{"compound": "amorphous W54Ta38Ir8", "method": "r2SCAN", "remark": "a learned potential made the glass; some cells are partly ordered; this method failed its lab check", "total thermal conductivity at 300 K [W/(m K)]": 5.63, "electronic thermal conductivity at 300 K [W/(m K)]": 5.03, "vibrational thermal conductivity at 300 K [W/(m K)]": 0.60}